DFT results

- TiNi12Al3 (P4/mmm): r2SCAN meta-GGA field gradient Vzz (Ti) 0.36 ×10²¹ V/m², field gradient's asymmetry (Ti) 0.00, quadrupole coupling size (Ti) 2.16 MHz, highest NQR line (Ti) 0.463 MHz
- trigonal LiSrAlSb2 (#156): r²SCAN+rVV10 mean Bader basin volume (Li) 3.8 Å³, mean Bader basin volume (Sr) 20.7 Å³, mean Bader basin volume (Al) 12.4 Å³, mean Bader basin volume (Sb) 50.9 Å³
- K3Zr8O8N4 (P-3m1), (0001) surface: r2SCAN meta-GGA work function 2.4 eV
- cubic Ti3AlC (#221), +2.25% uniaxial strain along [110]: HSE06 hybrid DFT lowest optical phonon at the zone centre (negative if imaginary) 208.3 cm⁻¹
- orthorhombic (NH4)2Mg3(SO4)3(OH)2·2H2O (#36): r²SCAN+rVV10 electron effective mass 0.52 m_e
- hexagonal BaRh6B4 (#191), (21-30) surface plane: r2SCAN meta-GGA surface energy 1.5 J/m2
- orthorhombic La2TiNbN5 (#36): r2SCAN meta-GGA electron effective mass 0.55 m_e
- tetragonal BiInSn2Te4 (#119): r²SCAN+rVV10 width of hyperbolic range 0.00 eV, mean interband ε2 from 800 to 2500 nm 59
- monoclinic magnesium molybdate (MgMoO4) (#14): r2SCAN meta-GGA lowest optical phonon at the zone centre (negative if imaginary) 12.27 cm⁻¹
- monoclinic Bi3SbTe6 (#11), (001) surface plane, Te-terminated, with Bi and Te beneath, from the bulk band edges: HSE06 hybrid DFT surface ionization energy 5.0 eV
- C3H9N9O2 (P21): r²SCAN+rVV10 calculated least direct gap 3.62 eV
- orthorhombic Mg3Hf3Cu3Zn2In (#44): DFT (PBEsol) volume 17 Å³/atom
- Li3Ta3OS2F12 (Cmcm): r²SCANh calculated least direct gap 3.75 eV, calculated band gap with spin-orbit coupling 3.55 eV, density 3.64 g/cm³, energy above competing phases 57 meV/atom
- monoclinic Pd7Se2 (#14): r2SCAN meta-GGA formation energy -0.2 eV/atom
- monoclinic Na3Ca2TaS6 (#12): r²SCAN shifted to the HSE06 gap refractive index at long wavelengths 2.37, electronic permittivity 5.64, refractive index at 589 nm 2.64, birefringence at long wavelengths 0.084, birefringence at 589 nm 0.132, onset of direct absorption at 1 per μm 2.71 eV
- Tutton's salt Cs2Mn(SO4)2·6H2O: r²SCAN+U bulk over shear modulus 2.88, longitudinal sound speed 3.65 km/s, transverse sound speed 1.78 km/s, mean sound speed 2.00 km/s, Debye temperature 260 K, minimum lattice thermal conductivity 0.77 W/(m K)